[r2SCAN with spin–orbit coupling] SrLaI4 (C2/c), holes (remark: The undoped crystal's own electrons and holes change the coefficient by 10 μV/K or more up to 10²⁰ per cm³ at 300 K, up to 10²⁰ at 600 K and up to 10²⁰ at 900 K, and the second set's often at heavier doping and lower temperature too. Those values hang on the overlap, and on giving electrons and holes the same relaxation time. r2SCAN can close a real gap): maximum power factor divided by relaxation time at 600 K = 2.7 ×10¹⁰ W/(m K² s), maximum power factor divided by relaxation time at 900 K = 1.7 ×10¹⁰ W/(m K² s)
[HSE06 with spin–orbit coupling] InKBr3 (P-3, #147), positive charge carriers (holes): maximum power factor divided by relaxation time at 300 K = 4.8 ×10¹⁰ W/(m K² s), maximum power factor divided by relaxation time at 600 K = 6.5 ×10¹⁰ W/(m K² s), maximum power factor divided by relaxation time at 900 K = 6.0 ×10¹⁰ W/(m K² s)
[r2SCAN with spin–orbit coupling] barium borophosphate (P3221, #154), positive charge carriers (holes): maximum power factor divided by relaxation time at 300 K = 8.5 ×10¹⁰ W/(m K² s), maximum power factor divided by relaxation time at 600 K = 12 ×10¹⁰ W/(m K² s), maximum power factor divided by relaxation time at 900 K = 12 ×10¹⁰ W/(m K² s)
[r2SCAN with spin–orbit coupling] BaSi(AsO4)2 (C2/m), holes: maximum power factor divided by relaxation time at 300 K = 17 ×10¹⁰ W/(m K² s), maximum power factor divided by relaxation time at 600 K = 29 ×10¹⁰ W/(m K² s), maximum power factor divided by relaxation time at 900 K = 35 ×10¹⁰ W/(m K² s)
[HSE06 with spin–orbit coupling] ZnCaSrSbP (Cmc21, #36), CB electrons: maximum power factor divided by relaxation time at 300 K = 6.2 ×10¹⁰ W/(m K² s), maximum power factor divided by relaxation time at 600 K = 13 ×10¹⁰ W/(m K² s), maximum power factor divided by relaxation time at 900 K = 19 ×10¹⁰ W/(m K² s)
[HSE06 with spin–orbit coupling] AlScCaSiO6 (C2, #5), positive charge carriers (holes) (remark: The holes are so heavy that they may hop rather than move in bands, which the calculation assumes): maximum power factor divided by relaxation time at 300 K = 5.6 ×10¹⁰ W/(m K² s), maximum power factor divided by relaxation time at 600 K = 5.4 ×10¹⁰ W/(m K² s), maximum power factor divided by relaxation time at 900 K = 5.2 ×10¹⁰ W/(m K² s)
[r2SCAN with spin–orbit coupling] SrCaSi (Pnma), electrons (remark: The undoped crystal's own electrons and holes change the coefficient by 10 μV/K or more up to 10¹⁹ per cm³ at 900 K, and the second set's often at heavier doping and lower temperature too. Those values hang on the gap, and on giving electrons and holes the same relaxation time. r2SCAN usually makes a gap too narrow): (S²σ/τ)_max at T = 300 K subject to abs(S) ≥ 100 μV/K = 3.2 ×10¹⁰ W/(m K² s), (S²σ/τ)_max at T = 600 K subject to abs(S) ≥ 100 μV/K = 11 ×10¹⁰ W/(m K² s)
[HSE06 with spin–orbit coupling] IrSbP (P21/c), electrons: maximum power factor divided by relaxation time at 300 K = 20 ×10¹⁰ W/(m K² s), maximum power factor divided by relaxation time at 600 K = 49 ×10¹⁰ W/(m K² s), maximum power factor divided by relaxation time at 900 K = 69 ×10¹⁰ W/(m K² s)